crystal & space group & functional & result \\
\hline
trigonal Pb4Zn2S3Se3 & P3m1 & r2SCAN & volume of the unit cell 366.0 Å³; number of formula units Z 1 \\
rhombohedral NiRhF6 (nickel rhodium fluoride) & R-3 & r2SCAN+U & unit cell volume (hexagonal axes, Z = 3) 285.1 Å³; volume per atom 11.88 Å³ \\
monoclinic FeCo2PdB4 (iron cobalt palladium boride) & Pm & PET-OMat-S (machine-learned potential) & unit-cell volume 67.70 Å³; number of formula units Z 1 \\
tetragonal Sr2Ni3RhGe4 (strontium nickel rhodium germanide) & P-4m2 & r2SCAN & unit cell volume 175.5 Å³; number of atoms in the cell 10 \\